Calculations on Ca6CuSb2 (P-62m) with r2SCAN+rVV10 yield an E_hull of 48 meV per atom, a cohesive energy of 3.24 eV per atom, a Fermi-level density of states of 0.13 per eV per atom, a band-structure Sommerfeld coefficient γ_band of 2.70 mJ/(mol K²), a calculated density of 3.37 g/cm3 and an energy of formation including the spin-orbit interaction of -0.682 eV per atom.

Calculations on LaIrPdGa2 (P4/nmm) with r2SCAN yield an E_hull of 6 meV per atom, a cohesive energy of 5.01 eV per atom, a Fermi-level density of states of 0.76 per eV per atom, a band-structure Sommerfeld coefficient γ_band of 8.90 mJ/(mol K²), a calculated density of 9.94 g/cm3 and an energy of formation including the spin-orbit interaction of -0.836 eV per atom.

Calculations on MgSe₈Ti₄ (C2/m) with r2SCAN yield an E_hull of 4 meV per atom, a cohesive energy of 4.48 eV per atom, a Fermi-level density of states of 0.50 per eV per atom, a band-structure Sommerfeld coefficient γ_band of 15.3 mJ/(mol K²) and a calculated density of 4.87 g/cm3.

Calculations on CoFeGaNb (F4̄3m) with r2SCAN yield an E_hull of 86 meV per atom, a cohesive energy of 4.90 eV per atom, a Fermi-level density of states of 0.32 per eV per atom, a band-structure Sommerfeld coefficient γ_band of 3.04 mJ/(mol K²) and a calculated density of 8.73 g/cm3.